Ba2Ca4Bi3F2 (space group I4/mmm) was studied in r²SCAN+rVV10, where its Ba magnetic moment equals 0.10 μ_B. ZnMnInS4 (space group Imma) was studied in r²SCAN, where its Mn magnetic moment equals 3.81 μ_B. Within r²SCAN+U, Na3Ca2PuO6 (space group C2/m) is found to have a Pu magnetic moment of 2.79 μ_B. Mg2Pd6Pt (space group P42/mnm) was studied in r²SCAN, where its Pt magnetic moment equals 0.07 μ_B. Within r²SCAN, NbV6Ru5 (space group Cmmm) is found to have a Nb magnetic moment of -0.18 μ_B. K4Np3MoO12 (space group Im-3m) was studied in r²SCAN, where its Mo magnetic moment equals 0.03 μ_B. Within r²SCAN+U, BaSrNiF6 (space group P-31c) is found to have a Ni magnetic moment of 1.76 μ_B. Within r²SCAN, SrCa2Ga (space group Pnma) is found to have a Sr magnetic moment of 0.10 μ_B, a Ca magnetic moment of 0.08 μ_B and a Ga magnetic moment of -0.06 μ_B. Rb2MgVF6 (space group Fm-3m) was studied in r²SCAN+U, where its V magnetic moment equals 2.30 μ_B. Within r²SCAN, Bi2CuF11 (space group P-1) is found to have a Cu magnetic moment of 0.96 μ_B. Within r²SCAN, MoFe3 (space group P4/mmm) is found to have a Mo magnetic moment of -0.41 μ_B. Within r²SCAN, Mn3FeS6 (space group R-3) is found to have a Fe magnetic moment of -3.42 μ_B and a S magnetic moment of -0.13 μ_B. SrVO3 (space group P21/m) was studied in r²SCAN+U, where its V magnetic moment equals 0.75 μ_B. NaNpWO4(SO4) (space group C2) was studied in r²SCAN+U, where its Np magnetic moment equals 3.48 μ_B. Within r²SCAN, Sr2RuNbO6 (space group P4/mmm) is found to have a Ru magnetic moment of 0.70 μ_B. Fe4Rh4Pt5 (space group I4/m) was studied in r²SCAN, where its Fe magnetic moment equals 3.42 μ_B and its Rh magnetic moment equals 0.78 μ_B.